Simulation summary

Q: What does MACE-MPA-0 (machine-learned potential) give for ScGe2SbSeS4 (Cm)?
A: The unit-cell volume is 439.3 Å³ and the number of formula units Z is 2.

Q: What does GGA-PBE give for K2HfP2 (Ibam)?
A: The cell volume V is 641.4 Å³ and the number of atoms in the cell is 20.

Task: estimate the r²SCAN result for La2Zr2O7 (Fd-3m).
Answer: cell volume V 1264 Å³, number of formula units Z 8 and volume per atom 14.36 Å³

Task: estimate the PET-OMat-S (machine-learned potential) result for spinel MgCr2O4 (remark: not the ground state).
Answer: volume of the conventional unit cell 611.2 Å³, number of formula units Z 8 and volume per atom 10.91 Å³